Calculated properties

tetragonal CuMg2GaSe4 in I-42m
functional: r²SCAN + SOC
valence-band spin-orbit splitting ΔSO: 0.094 eV
spin-splitting energy ΔE (VB): 4 meV
VB spin-splitting coefficient α: 0.12 eV Å
conduction-electron spin splitting: 0.00 meV

orthorhombic NaLiS in Pnma
functional: r²SCAN + SOC
valence-band spin-orbit splitting ΔSO: 0.080 eV
spin-splitting energy ΔE (VB): 0.00 meV
VB spin-splitting coefficient α: 0.00 eV Å
conduction-electron spin splitting: 0.00 meV
spin-splitting parameter α of the conduction band: 0.00 eV Å

niningerite (magnesium sulfide)
functional: r²SCAN + SOC
valence-band spin-orbit splitting ΔSO: 0.091 eV
spin-splitting energy ΔE (VB): 0.00 meV
VB spin-splitting coefficient α: 0.00 eV Å
conduction-electron spin splitting: 0.00 meV
spin-splitting parameter α of the conduction band: 0.00 eV Å